Simulation summary

MgZr₂O₅(100) slab [No. 63], outermost layer MgZr₂O₅, subsurface MgZr₂O₅, from the bulk band edges by r²SCAN -> surface ionization potential (IP) 6.5 eV